DFT results

With vdW-DF2, we obtain for rock-salt thorium monocarbide (space group No. 225) a volume of the conventional unit cell of 164.0 Å³, a number of atoms in the cell of 8 and a volume per atom of 20.50 Å³. Calculations on Ni₂MnTaO₆ (nickel manganese tantalum oxide) (space group No. 146) with PBEsol yield a volume of the conventional unit cell (hexagonal axes) of 301.0 Å³, a number of atoms in the cell of 30 and a volume per atom of 10.03 Å³. With PBEsol, we obtain for LiTaRhTl intermetallic (space group No. 216) a volume of the conventional unit cell of 252.1 Å³, a number of formula units Z of 4 and a volume per atom of 15.76 Å³. With PET-OMat-S (machine-learned potential), we obtain for ordered Mg₀.₂₅Zn₀.₇₅S (space group No. 156) a volume of the conventional unit cell (8 atoms) of 167.3 Å³. Calculations on Y₅AgS₄ (yttrium silver sulfide) (space group No. 12) with PBEsol yield a volume of the conventional unit cell of 423.0 Å³ and a number of atoms in the cell of 20. Calculations on Li2UO4 (space group I4/mmm) with r²SCAN yield a volume of the conventional unit cell of 195.2 Å³ and a number of atoms in the cell of 14. With vdW-DF-cx, we obtain for Pt3S4 (space group R-3m) a volume of the conventional unit cell (hexagonal axes, Z = 3) of 364.6 Å³ and a volume per atom of 17.36 Å³. Calculations on Sn4Ge7Si (space group P3m1) with r²SCAN yield a volume of the conventional unit cell (12 atoms) of 317.8 Å³ and a volume per atom of 26.48 Å³. With PBE+U, we obtain for FeReO₅ (iron rhenium oxide) (space group No. 85) a volume of the conventional unit cell (14 atoms) of 198.8 Å³. Calculations on LiNiF₃ (lithium nickel fluoride) (space group No. 161) with r²SCAN yield a volume of the conventional unit cell (hexagonal axes, 30 atoms) of 299.4 Å³. With SevenNet-0 (machine-learned potential), we obtain for Ba₃Sb₂P₄ (space group No. 15) (remark: doubtful: it relaxed to a cell whose proportions differ from the given one's by over 8%) a volume of the conventional unit cell (Z = 4) of 1119 Å³. Calculations on C₄H₁₄F₆N₂O₆P₂U₂ (space group No. 14) with r2SCAN+rVV10 yield a volume of the conventional unit cell of 691.2 Å³ and a number of formula units Z of 2. Calculations on VMo₃ intermetallic (space group No. 225) with SG4 yield a volume of the conventional unit cell (16 atoms) of 236.0 Å³. With r²SCAN, we obtain for Zn₈S₃Se₄Te (space group No. 123) a volume of the conventional unit cell (16 atoms) of 298.5 Å³ and a volume per atom of 18.66 Å³. With r2SCAN+rVV10, we obtain for Sn₂Ge₃S₂Se₃ (space group No. 160) a volume of the conventional unit cell (hexagonal axes) of 708.9 Å³ and a number of formula units Z of 3. With r2SCAN+D3(BJ), we obtain for HfTi₂Te₆ (hafnium titanium telluride) (space group No. 163) a volume of the conventional unit cell of 508.2 Å³ and a number of formula units Z of 2. Calculations on Co₂PdS₄ (cobalt palladium sulfide) (space group No. 74) with r²SCAN yield a volume of the conventional unit cell (28 atoms) of 447.4 Å³. With AM05, we obtain for TaNb₄C₂N₃ (space group No. 187) a volume of the conventional unit cell of 108.4 Å³ and a number of atoms in the cell of 10. With HISS, we obtain for YIn₂AlN₄ (yttrium indium aluminum nitride) (space group No. 25) a volume of the conventional unit cell of 114.6 Å³ and a number of formula units Z of 1. With PET-OMat-S (machine-learned potential), we obtain for MoV₂N (molybdenum vanadium nitride) (space group No. 12) a volume of the conventional unit cell of 95.33 Å³, a number of formula units Z of 2 and a volume per atom of 11.92 Å³. With PBEsol, we obtain for Y₃Te₂Se (space group No. 164) a volume of the conventional unit cell of 158.3 Å³ and a number of formula units Z of 1. With LDA, we obtain for Ta2WVC4 (space group Pmm2) a volume of the conventional unit cell (Z = 1) of 82.31 Å³. With HSE06, we obtain for La₃Cu₂ intermetallic (space group No. 139) a volume of the conventional unit cell of 278.6 Å³ and a number of atoms in the cell of 10. With PBEsol, we obtain for KCsO₈BrCl (space group No. 160) a volume of the conventional unit cell (hexagonal axes) of 643.1 Å³ and a number of atoms in the cell of 36.